Calculated properties

compound, space group, system, functional, remark, result, experimental value
Ce2ZrSe5, "Pnma, no. 62", -, r2SCAN meta-GGA, -, effective mass of electrons 1.30 m_e, -
Ga2AsSb, "Cm, no. 8", under uniaxial strain of -3% in the [100] direction, r2SCAN meta-GGA, -, E_strained − E_unstrained 8.657 meV/atom; uniaxial stress σ (positive in tension) -3.614 GPa, -
CoOBr2, "Immm, no. 71", -, r2SCAN+U+rVV10, -, nearest-neighbour Co–O distance 1.75 angstrom; nearest-neighbour Co–Br distance 2.58 angstrom, -
Ba4Y2Cu5FeO14, "Cmmm, no. 65", -, r2SCAN meta-GGA, -, total magnetic moment per atom 0.00 μ_B/atom, -
HoRuGa3, Pm-3m, (110) surface, GGA-PBEsol, -, specific surface energy 1.56 J/m², -
ScAg8Zn4, "I4/mmm, no. 139", -, r2SCAN meta-GGA, -, Im ε_inter at ħω = 3 eV 8.0; Im ε_inter at ħω = 5 eV 4.4, -
CsGa2H3P2O10, "P21/c, no. 14", -, r2SCAN shifted to the HSE06 gap, -, refractive index at 589 nm in a direction 29° from the a axis 1.61; principal refractive index at 589 nm (axis inclined 25° to c) 1.62; index of refraction for b-polarized light (589 nm) 1.63, -
BaGa2B2O7, Cmcm, -4.5% biaxial strain in the (001) plane, MACE-MPA-0 (machine-learned potential), -, E_strained − E_unstrained 34.45 meV/atom; average in-plane stress (σxx + σyy)/2 (tensile > 0) -9.878 GPa, -
Y2CuAuAl6, "P4mm, no. 99", -, r2SCAN meta-GGA, -, "abs. cross section per particle volume (small sphere in water, 400–700 nm) 12 μm²/μm³; abs. cross section per particle volume (small sphere in water, 700–1350 nm) 4.4 μm²/μm³", -
thallium bismuth disulfide, "R-3m, no. 166", "F_S defect, in the growth regime where the defect forms most readily", r2SCAN+rVV10 with HSE06 band edges, -, "formation energy (charge +1, Fermi level at VBM) -0.09 eV; formation energy (charge 0, Fermi level at VBM) 0.74 eV; formation energy (charge -1, Fermi level at VBM) 1.86 eV", -
LiBeN, "P21/c, no. 14", positive charge carriers (holes), HSE06 with spin–orbit coupling, -, thermopower at 900 K for a doping level of 1e+18 cm⁻³ 788 uV/K; thermopower at 900 K for a doping level of 1e+19 cm⁻³ 590 uV/K; thermopower at 900 K for a doping level of 1e+20 cm⁻³ 393 uV/K; thermopower at 900 K for a doping level of 1e+21 cm⁻³ 204 uV/K, -
K2Ce(NO3)6, "P21/c, no. 14", -, r2SCAN meta-GGA, -, second-order elastic constant C44 13.6 GPa; second-order elastic constant C55 5.9 GPa; second-order elastic constant C66 14.4 GPa; second-order elastic constant C15 0.9 GPa; second-order elastic constant C25 0.9 GPa; second-order elastic constant C35 -1.2 GPa, -
elemental sulfur, "P21/c, no. 14", +2% isotropic strain within the (010) plane, rev-vdW-DF2, -, calculated Eg 2.04 eV, unstrained S (Fddd): band gap 2.5 eV
Ag2Ga2Te3S, "C2, no. 5", Ge_S defect, "the study of a defect (r2SCAN+rVV10, against HSE06's band edges)", -, "formation energy of the defect with the Fermi level at mid-gap, under growth conditions that favour it 1.53 eV; formation energy of the defect on its preferred site (Fermi level at midgap, most favourable chemical potentials) 1.53 eV", -
gamma-Nb4N3, I4/mmm, "N and Nb on each other's sites, charge: 0", r2SCAN meta-GGA, "ends as another defect, in which an exchanged atom lies far from the site that it was given", defect formation energy E_form of a closely spaced antisite pair 9.25 eV, -
SrW on a-Al2O3, -, -, r2SCAN with HSE06 band edges, a learned potential made the glass; doubtful, Schottky barrier Φp 5.118 eV, -
C44H34N2O6, P-1, -, r2SCANh, -, calculated Eg 1.44 eV, -
In3Se3S, "R-3m, no. 166", -, GGA-PBEsol, -, density of states within about 0.4 eV of the Fermi energy 0.321 states/eV per atom; shear modulus (VRH average) 9.56 GPa; Young's modulus (Voigt–Reuss–Hill average) 27.08 GPa; elastic stiffness constant C11 68.66 GPa; elastic stiffness constant C12 44.04 GPa; elastic stiffness constant C13 44.36 GPa, -
Ba3Sn2, P43212, -, r2SCAN+rVV10, -, "aa component of the lattice thermal conductivity tensor at 300 K (BTE with r2SCAN force constants) 0.85 W m⁻¹ K⁻¹; BTE-calculated b-direction phonon thermal conductivity κph at 300 K in r2SCAN 0.85 W m⁻¹ K⁻¹; κph ∥ c (300 K, BTE, r2SCAN) 0.82 W m⁻¹ K⁻¹; thermal-conductivity-weighted median phonon mean free path at 300 K from r2SCAN BTE calculations 20.6 nm; average LTC at 300 K excluding isotope scattering, from r2SCAN Boltzmann transport calculations 0.84 W m⁻¹ K⁻¹; fractional four-phonon contribution to the inverse lifetime of heat-carrying phonons at 300 K from Boltzmann transport theory at the r2SCAN level 6.3 %", -
Zn2BeO3, Cmc21, (010) surface, r2SCAN+rVV10, -, specific surface energy 1.42 J/m², -
Cs2Zr(IO3)6, "R-3, no. 148", at T = 300 K, r2SCAN meta-GGA, -, a-axis phonon thermal conductivity κph 0.99 W m⁻¹ K⁻¹; b-direction phonon thermal conductivity kph 0.99 W m⁻¹ K⁻¹; lattice thermal conductivity along [001] 1.1 W m⁻¹ K⁻¹, -
monolayer ZrSe2 stacked on monolayer SiH, -, -, r2SCAN+rVV10 with HSE06 band edges, -, CBO (ZrSe2 relative to SiH) -2.29 eV, -
LuNi2O4 (111) surface, "Fd-3m, no. 227", a half-occupied layer of O termination above Lu, r2SCAN meta-GGA, -, work function Φ 5.17 eV, -
Cu3AsS4 (100) surface, "Pmn21, no. 31", "CuAsS2 termination above Cu2S2, from the bulk band edges", HSE06 hybrid DFT, -, surface ionization potential (IP) 6.02 eV, -